Calculated properties

Crystal; Space group; Theory; Result
hexagonal Mn₃CrSiO₇; P6₃; PBE+U; "cell volume (Z = 2) 279.4 Å³; volume per atom 11.64 Å³"
BiSbSeTe2; R3m; DFT-LDA; unit-cell volume (hexagonal axes, Z = 3) 451.8 Å³
orthorhombic ClF₅; Cmc2₁; r2SCAN+rVV10; unit cell volume (24 atoms) 320.4 Å³
hexagonal LuFeSi; P-62m; DFT (PBEsol); "unit-cell volume 142.5 Å³; number of atoms in the cell 9"